Computed values

trigonal ZnAl₃ON₃ (No. 156), temperature: 300, grain: 20, mass of: Al, mass: 69.7 | Boltzmann equation in PET-MAD, on a structure that the potential relaxed and DFT didn't, with Al's mass set to 69.7 | share of the lattice thermal conductivity that is tunnelling between modes at 300 K by the Boltzmann equation in a learned potential, with one element's mass changed: 0.00 % | share of the heat-carrying phonons' scattering that is by four-phonon collisions at 300 K by the Boltzmann equation in a learned potential, with one element's mass changed: 5.0 % | free path beyond which half of the heat is carried at 300 K by the Boltzmann equation in a learned potential, with one element's mass changed: 178.9 nm | lattice thermal conductivity along a at 300 K by the Boltzmann equation in a learned potential, with one element's mass changed: 95.03 W/(m K) | lattice thermal conductivity along b at 300 K by the Boltzmann equation in a learned potential, with one element's mass changed: 95.03 W/(m K) | lattice thermal conductivity along c at 300 K by the Boltzmann equation in a learned potential, with one element's mass changed: 50.54 W/(m K)